Calculated properties

Compound  Symmetry  Case  Method  Remark  Result
TiPd4Zn3  Pmma  -  r2SCAN  -  ρλ figure of merit along the worst transport axis 30.3 ×10⁻¹⁶ Ω m²
CeN$_2$PaSe  I4mm, no. 107  -  r2SCAN  -  heat of formation -2.02 eV per atom
ZrNi2  Fd-3m  (110) surface, ending in half a plane of Ni over ZrNi  r2SCAN  -  average surface energy of the two slab faces 2.20 J m-2; isotropic part of the mean tensile surface stress 1.1 N/m
GdInPt$_2$  P6$_3$/mmc, no. 194  (10$\bar{1}$2) facet  RPBE  -  RPBE adsorption energy of H -0.24 eV; RPBE E$_{ad}$(CH$_3$) 0.67 eV; E$_{ads}$(H) − E$_{ads}$(CH$_3$) (RPBE) -0.90 eV
BaIn$_2$Se$_2$Te$_2$  Cccm, no. 66  -  PBEsol  -  volume per atom 33.9 A^3/atom
AgCu$_6$Ga  P$\bar{6}$m2, no. 187  -  r2SCAN  -  R at λ = 450 nm 59 %; R at λ = 550 nm 72 %; R at λ = 633 nm 82 %; R at λ = 650 nm 83 %
C$_{20}$H$_{28}$Br$_2$O$_4$  P2$_1$/c, no. 14  -  HSE06+D3  -  calculated minimum direct band gap 5.030 eV
PbSSeSn  R3m, no. 160  (11$\bar{2}$0) facet, 6.3 Å thick film  HSE06  doubtful: the cells may differ in a second way, such as a distortion that only some of them made, so their differences needn't come from the stated change  surface EA 3.71 eV
Sc$_3$Te$_4$  C2/m, no. 12  (1 0 0) facet, terminated by half a layer of Sc over Te, Te, Sc and Sc  r²SCAN+rVV10  -  work function 2.92 eV
C$_2$MoSiTi$_2$  P3m1, no. 156  -  PET-MAD-S 1.6 (machine-learned potential)  -  lowest zone-center optical phonon frequency (negative if imaginary) 73.90 cm^-1
weberite-type O$_7$TaY$_3$  C222$_1$, no. 20  positive charge carriers (holes)  HSE06+SOC  -  thermopower at 600 K for a doping level of 1e+18 cm⁻³ 689 uV/K; thermopower at 600 K for a doping level of 1e+19 cm⁻³ 491 uV/K; thermopower at 600 K for a doping level of 1e+20 cm⁻³ 297 uV/K; thermopower at 600 K for a doping level of 1e+21 cm⁻³ 132 uV/K
ordered MgSe$_{0.25}$S$_{0.25}$Te$_{0.5}$  Ama2, no. 40  -  PET-MAD-S 1.6 (machine-learned potential)  -  S-wave velocity of the polycrystalline material 2.174 km s⁻¹; θ$_D$^el 237.0 K